vdW-DF-cx gives RhS2 (space group P42/mnm) a unit cell volume (6 atoms) of 104.2 Å³.

PET-OMat-S+D3(BJ) (machine-learned potential) gives Cs2GeCl5Br (space group #107) a volume of the conventional unit cell (18 atoms) of 559.6 Å³ and a volume per atom of 31.09 Å³.

r2SCAN meta-GGA gives AgTlS2 (space group I-4m2) a cell volume V (Z = 2) of 179.1 Å³.

DFT (PBEsol) gives CsRb3Se2 (space group #115) a conventional cell volume (6 atoms) of 261.0 Å³ and a volume per atom of 43.50 Å³.

rVV10 predicts that WTeCl4 (space group #2) has a unit cell volume (Z = 2) of 330.5 Å³ and a volume per atom of 27.54 Å³.

r2SCAN meta-GGA gives CaBi2RhO6 (space group P21/c) a unit cell volume of 274.0 Å³ and a number of atoms in the cell of 20.

r2SCAN meta-GGA predicts that Ca2ScO3 (space group #71) has a unit cell volume of 151.6 Å³ and a number of atoms in the cell of 12.

BEEF-vdW predicts that KAsSe2 (space group #9) has a volume of the unit cell (Z = 8) of 1100 Å³.

r2SCAN+D3(BJ)-ATM predicts that Sr2Sc2O5 (space group #12) has a volume of the unit cell of 250.0 Å³ and a number of atoms in the cell of 18.

r2SCAN meta-GGA predicts that NaCuC2 (space group #123) has a conventional cell volume (Z = 1) of 68.19 Å³.

DFT (PBEsol) gives In3GaS4 (space group Cmmm) a unit-cell volume of 337.5 Å³ and a number of formula units Z of 2.

r2SCAN+D4 predicts that (Se4S4)(Cl2)4 (space group #79) has a volume of the unit cell of 1018 Å³, a number of formula units Z of 2 and a volume per atom of 31.82 Å³.